When La2Al2I (P63/mmc) is calculated with r2SCAN, the magnetic moment is 0.00 μB per formula unit. We ran r2SCAN on Na2V2B2O9 (P-3) and found that its magnetic moment is 0.00 μB per formula unit. When K2CrSb2S6 (C2/m) is calculated with r²SCAN+rVV10, the magnetic moment is 2.2 μB per formula unit. When MnTaO4 (P-1) is calculated with r²SCAN+U, the magnetic moment is 0.00 μB per formula unit. When MgMn3Fe8O16 (P-4m2) is calculated with r²SCAN+U, the magnetic moment is 25.00 μB per formula unit. We ran r2SCAN on CsSc15Zr6B24Sb6N6 (P-62m) and found that its magnetic moment is 0.00 μB per formula unit. When BaMnO2 (P3121) is calculated with r²SCANh, the magnetic moment is 0.00 μB per formula unit. We ran PBEsol on Fe3PtNi4 (C2/m) (remark: another spin order may be lower) and found that its magnetic moment is 11.14 μB per formula unit. We ran r2SCAN on LaCo8P5 (Pmmn) and found that its magnetic moment is 0.00 μB per formula unit. When K2PbF6 (P21/c) is calculated with r²SCAN+rVV10, the magnetic moment is 0.00 μB per formula unit. We ran r2SCAN on MgCd5 (P-62m) and found that its magnetic moment is 0.00 μB per formula unit. When VWS2Se2 (P3m1) is calculated with PBE+D3(BJ) (remark: another spin order may be lower), the magnetic moment is 0.78 μB per formula unit. We ran r2SCAN on Sr2ZnIrO6 (P-1) and found that its magnetic moment is 0.00 μB per formula unit. When Mg2Ga2Te5 (P-3m1) is calculated with r²SCANh, the magnetic moment is 0.00 μB per formula unit. When EuSi2 (I41/amd) is calculated with PBE (remark: other calculations of this phase find no net moment), the magnetic moment is 6.85 μB per formula unit. When LiAu (Fd-3m) is calculated with PBE, the magnetic moment is 0.00 μB per formula unit.